formula  space group  system  method  remark  computed bandgap [eV]  experiment
In3AlN2As2  C2  -  DFT-HSE06  -  0.57  -
P<sub>2</sub>O<sub>3</sub>  Fdd2  -  HISS  -  5.94  -
elpasolite GaNaRb<sub>2</sub>F<sub>6</sub>  -  -  DFT-HSE06  -  8.67  -
HfO2  Pmn21  -  DFT-HSE06  -  5.48  HfO2 (monoclinic, P21/c): band gap = 5.7 eV
Ru2HfSi  P4/mmm  -  DFT-HSE06  -  0.00  -
AlY<sub>2</sub>La  Amm2  -  DFT-r2SCAN  -  0.00  -
Hf2ZrS3Se3  P31m  sheet, 2 layers  HSE06+D3  doubtful: the run may have ended in a false, metastable or unconverged electronic or spin state  1.45  -
AuSmGe  P6<sub>3</sub>mc  -  DFT-HSE06  4f levels left out  0.00  -
ZnTeO<sub>3</sub>  Pnma  -  DFT-HSE06  -  4.63  -
Pt<sub>8</sub>Ir  I4/mmm  (110) slab, t<sub>film</sub> = 17.6 Å  HISS  -  0.00  -
SnIr<sub>5</sub>ScB<sub>3</sub>  Pmc2<sub>1</sub>  -  DFT-HSE06  -  0.00  -
ordered ZnS<sub>0.5</sub>Te<sub>0.5</sub>  I-42d  -  SCAN0  -  3.45  ZnS0.5Te0.5 (alloy): band gap = 2.36 eV
InTi<sub>4</sub>O<sub>3</sub>  P6<sub>3</sub>/mmc  constrained to the Ti<sub>4</sub>InN<sub>3</sub> lattice  DFT-HSE06  -  0.00  -
TaSn2S4Se2  C2/m  -  DFT (LDA)  -  0.00  -
CuCdGaS3  Cm  -  DFT-HSE06  -  1.42  -
CdSrCs<sub>2</sub>Sb<sub>2</sub>  Pmc2<sub>1</sub>  -  DFT-HSE06  -  0.93  -